Formula & Symmetry & Theory & Result \\
\hline
LaPdSi & P-6m2, No. 187 & r2SCAN-L & volume of the unit cell 67.56 Å³; number of atoms in the cell 3 \\
ordered Fr4HgAs0.5P1.5 & Pm, No. 6 & PET-MAD-S 1.6 (machine-learned potential) & volume of the unit cell (14 atoms) 642.4 Å³ \\
Re3MoO12 & P4/mmm, No. 123 & MACE-MPA-0 (machine-learned potential) & volume of the unit cell (Z = 1) 220.6 Å³; volume per atom 13.79 Å³ \\
FrCoF6 & P-1, No. 2 & r2SCAN+U & volume of the unit cell 136.4 Å³; number of formula units Z 1 \\
Hf3ZrPd4Ge4 & Pm & PET-OMat-S (machine-learned potential) & volume of the unit cell 205.6 Å³; number of atoms in the cell 12 \\
YGaO2S & P4mm, No. 99 & LDA & volume of the unit cell 74.96 Å³; number of formula units Z 1 \\
orthorhombic Ag2SO4 & Fddd & r2SCAN+rVV10 & volume of the unit cell 749.3 Å³; number of atoms in the cell 56; volume per atom 13.38 Å³ \\
Ba2Zn2Sb2O & P63/mmc & PBEsol & volume of the unit cell (Z = 2) 357.1 Å³ \\